Electrons in the conduction band of B-Ta$_2$O$_5$ was studied in r²SCAN + SOC, where its highest power factor normalised by the relaxation time at 300 K equals 19 ×10¹⁰ W/(m K² s), its highest power factor normalised by the relaxation time at 600 K equals 31 ×10¹⁰ W/(m K² s) and its highest power factor normalised by the relaxation time at 900 K equals 36 ×10¹⁰ W/(m K² s). Electrons in the conduction band of CaAl$_2$O$_7$B$_2$ (R$\bar{3}$c) was studied in HSE06 + SOC, where its highest power factor normalised by the relaxation time at 300 K equals 3.1 ×10¹⁰ W/(m K² s), its highest power factor normalised by the relaxation time at 600 K equals 8.1 ×10¹⁰ W/(m K² s) and its highest power factor normalised by the relaxation time at 900 K equals 14 ×10¹⁰ W/(m K² s). Within HSE06 + SOC, electrons in the conduction band of ZnBeGe$_2$As$_4$ (I$\bar{4}$2m) is found to have a highest power factor normalised by the relaxation time at 300 K of 3.1 ×10¹⁰ W/(m K² s), a highest power factor normalised by the relaxation time at 600 K of 12 ×10¹⁰ W/(m K² s) and a highest power factor normalised by the relaxation time at 900 K of 26 ×10¹⁰ W/(m K² s). Holes in AgYSrS$_3$ (C2/m) was studied in HSE06 + SOC, where its highest power factor normalised by the relaxation time at 300 K equals 6.8 ×10¹⁰ W/(m K² s), its highest power factor normalised by the relaxation time at 600 K equals 12 ×10¹⁰ W/(m K² s) and its highest power factor normalised by the relaxation time at 900 K equals 16 ×10¹⁰ W/(m K² s).